DFT results

Formula	Symmetry	Case	experimental value	Functional	Workfunction [eV]
(131) monoclinic Pm3CO2 surface	C2/c	-	-	DFT-r2SCAN	1.73
AgSnSb	F-43m	(110) surface, 11.9 Å film	-	WC	4.35
(10-10) hexagonal Sc6MoAs2 surface	P-62m	slab thickness = 6.3 Å	-	DFT-r2SCAN	2.95
delta′-LiAl3	Pm-3m	(110) surface, ending in half a plane of LiAl over 2 Al	-	DFT-r2SCAN	3.86
(11-20) trigonal MgLaAu2Zn2 surface	P-3m1	slab thickness = 6.7 Å	-	vdW-DF3-opt1	4.07
(11-20) hexagonal Zr2Sn surface	P6_3/mmc	slab thickness = 10.0 Å	-	DFT-r2SCAN	4.08
Fe7Ni3	-	thin film exposing the (100) face, approx. thickness: 13 Å, orientation: {110} (parent cubic basis), substitution: Co for outermost Fe	-	DFT-PBEsol	4.58
(011) orthorhombic Sc5Ag4Si6 surface	Immm	terminated by Ag over Si	-	DFT-r2SCAN	4.12
(010) orthorhombic Pa4N5Te3 surface	Cmcm	-	-	DFT-r2SCAN	5.91
(001) orthorhombic BaCuGa2 surface	Cmcm	slab thickness = 10.6 Å	-	r²SCAN+D3(BJ)-ATM	3.46
(100) tetragonal SrCu4Sn2 surface	I4/mcm	-	-	DFT-PBEsol	3.05
(20-21) hcp aluminum surface	P6_3/mmc	-	Al (α-Al, fcc, Fm-3m): work function 4.28 eV	DFT-r2SCAN	4.18